Computed values

Q: What does r²SCAN+rVV10 give for K$_{5}$PdO$_{2}$I (P4/mmm)?
A: The closest Pd–O contact distance is 2.06 Å, the closest K–O contact distance is 2.53 Å and the closest K–I contact distance is 3.72 Å.

Q: What does r2SCAN give for Na$_{4}$Tl$_{3}$CoO$_{8}$ (R-3m)?
A: The closest Co–O contact distance is 2.00 Å, the closest Tl–O contact distance is 2.27 Å and the closest Na–O contact distance is 2.37 Å.

Task: estimate the r2SCAN result for Mg$_{2}$Ir$_{5}$GaSi$_{2}$ (P4/mbm).
Answer: closest Ir–Si contact distance 2.35 Å, closest Ir–Ga contact distance 2.63 Å and closest Mg–Si contact distance 2.66 Å

Q: What does r²SCAN+rVV10 give for BaSr3Ni (I4mm)?
A: The closest Ba–Ni contact distance is 2.93 Å and the closest Sr–Ni contact distance is 2.93 Å.